[r²SCAN+rVV10] SbAsO3 (P2_1/c): interlayer slip barrier per unit area = 4.20 meV Å⁻², interlayer sliding barrier (at the harder gap if there are two) = 4.20 meV Å⁻²
[r²SCAN+rVV10] CrTe5 (P2/m): interlayer slip barrier per unit area = 6.62 meV Å⁻², interlayer sliding barrier (at the harder gap if there are two) = 6.62 meV Å⁻²